formula & symmetry & functional & remark & result & measured \\
\hline
tetragonal lead magnesium tin bromide (PbMgSnBr$_{6}$) & P4$_{2}$nm, tetragonal & r2SCAN+rVV10 & - & energy above the convex hull 71 meV per atom; cohesive energy 3.05 eV per atom; ρ 4.63 g cm⁻³; formation energy per atom including spin-orbit coupling -1.091 eV per atom & - \\
Ge(SO4)2·2H2O & P21/c & r2SCAN+rVV10 & - & energy above the convex hull 0.0 meV per atom; cohesive energy 4.19 eV per atom; ρ 3.08 g cm⁻³ & - \\
Nd3Ti4O12 & Pnma & r2SCAN+U & 4f levels left out & energy above the convex hull 0.0 meV per atom; ρ 5.90 g cm⁻³; net magnetic moment excluding 4f moments 0.00 μB per formula unit & - \\
monoclinic C$_{10}$H$_{10}$Br$_{2}$Cl$_{4}$CuN$_{2}$ & C2/c, monoclinic & r2SCAN+rVV10 & - & energy above the convex hull 221 meV per atom; cohesive energy 4.42 eV per atom; ρ 2.13 g cm⁻³ & - \\
orthorhombic cesium cadmium hafnium fluoride (CsCdHfF$_{7}$) & Cmcm, orthorhombic & DFT-r2SCAN & - & energy above the convex hull 0.0 meV per atom; cohesive energy 4.89 eV per atom; ρ 5.58 g cm⁻³; formation energy per atom including spin-orbit coupling -3.457 eV per atom & - \\
orthorhombic antimony(III) oxyfluoride & Pbca, orthorhombic & r2SCAN+rVV10 & - & energy above the convex hull 0.0 meV per atom; cohesive energy 4.12 eV per atom; ρ 5.38 g cm⁻³; formation energy per atom including spin-orbit coupling -1.932 eV per atom & - \\
monoclinic potassium diuranate & P2$_{1}$/c, monoclinic & DFT-r2SCAN & - & energy above the convex hull 0.0 meV per atom; cohesive energy 6.03 eV per atom; ρ 6.00 g cm⁻³; formation energy per atom including spin-orbit coupling -3.107 eV per atom & K2U2O7 (R-3m): formation enthalpy = -3250.5 kJ/mol (298.15 K, solution calorimetry) \\
Sr3CaRe2N6 & P-3m1 & DFT-r2SCAN & - & energy above the convex hull 0.0 meV per atom; cohesive energy 5.21 eV per atom; ρ 5.55 g cm⁻³; formation energy per atom including spin-orbit coupling -0.928 eV per atom & - \\
orthorhombic CaNiO(AsO$_{4}$) & P2$_{1}$2$_{1}$2$_{1}$, orthorhombic & r2SCAN+U & - & energy above the convex hull 55 meV per atom; ρ 4.47 g cm⁻³ & - \\
C16H12ClNO2S & Cc & r2SCAN+rVV10 & - & energy above the convex hull 259 meV per atom; cohesive energy 5.14 eV per atom; ρ 1.54 g cm⁻³ & - \\
orthorhombic lithium neptunium nitride (Li$_{5}$NpN$_{4}$) & Immm, orthorhombic & DFT-r2SCAN & - & energy above the convex hull 69 meV per atom; cohesive energy 3.97 eV per atom; ρ 5.09 g cm⁻³; formation energy per atom including spin-orbit coupling -0.861 eV per atom & - \\
Na2Li2PaS4 & C2/m & DFT-r2SCAN & - & energy above the convex hull 69 meV per atom; cohesive energy 4.22 eV per atom; ρ 3.55 g cm⁻³; formation energy per atom including spin-orbit coupling -1.606 eV per atom & - \\